According to r2SCAN meta-GGA, ScZr5 (Amm2) has a nearest neighbours (Sc–Zr) of 3.17 Å and a nearest neighbours (Zr–Zr) of 3.17 Å. According to r2SCAN meta-GGA, TaMo10 (C2/m, No. 12) has a nearest neighbours (Mo–Mo) of 2.71 Å and a nearest neighbours (Ta–Mo) of 2.75 Å. At the r2SCAN meta-GGA level, BaMg2N2 (P-3m1) shows a nearest neighbours (Mg–N) of 2.20 Å and a nearest neighbours (Ba–N) of 2.90 Å. According to r2SCAN+rVV10, C32H28N2O6S2 (P-1, No. 2) has a nearest neighbours (C–H) of 1.08 Å, a nearest neighbours (C–O) of 1.21 Å, a nearest neighbours (C–C) of 1.37 Å, a nearest neighbours (C–N) of 1.37 Å and a nearest neighbours (C–S) of 1.71 Å. At the r2SCAN meta-GGA level, Ca2Ag3Al (P6_3/mmc, No. 194) shows a nearest neighbours (Ag–Al) of 2.79 Å and a nearest neighbours (Ca–Ag) of 3.20 Å. According to r2SCAN+rVV10, K2PaPo3 (C2/m, No. 12) has a nearest neighbours (Pa–Po) of 3.19 Å and a nearest neighbours (K–Po) of 3.43 Å. According to r2SCAN meta-GGA, Mo2AlC MAX phase has a nearest neighbours (Mo–C) of 2.11 Å and a nearest neighbours (Mo–Al) of 2.77 Å. At the r2SCAN+rVV10 level, La5SiTe4 (I4/m, No. 87) shows a nearest neighbours (La–Si) of 3.01 Å and a nearest neighbours (La–Te) of 3.22 Å.